Simulation summary

vdW-DF run on tetragonal Rb2PoI6 (I4/m, tetragonal) finished: cell volume (Z = 2) = 897.5 Å³, volume per atom = 49.86 Å³
DFT-PBE run on hexagonal Pt3Ca7 (P63mc, hexagonal) finished: volume of the unit cell (Z = 2) = 579.0 Å³, volume per atom = 28.95 Å³
SevenNet-0 (machine-learned potential) run on orthorhombic CoHfSi (Pnma, orthorhombic) finished: cell volume (Z = 4) = 174.0 Å³, volume per atom = 14.50 Å³
DFT-r2SCAN run on SrNi5Sn2 (Immm) finished: conventional cell volume (Z = 2) = 267.8 Å³, volume per atom = 16.74 Å³
r2SCAN+D3(BJ)-ATM run on rhombohedral ZnCd3SeTe3 (R3m, rhombohedral) finished: volume of the unit cell (hexagonal axes) = 754.4 Å³, number of formula units Z = 3
DFT-HSE06 run on rhombohedral ordered PbS0.5Se0.25Te0.25 (R-3m, rhombohedral) finished: unit cell volume (hexagonal axes) = 698.8 Å³, number of atoms in the cell = 24
DFT-PBEsol run on monoclinic Al4CuIr3 (P2/m, monoclinic) finished: conventional cell volume = 108.4 Å³, number of atoms in the cell = 8, volume per atom = 13.55 Å³
DFT-r2SCAN run on hexagonal aluminium (P6/mmm, hexagonal) finished: volume of the conventional unit cell (3 atoms) = 49.43 Å³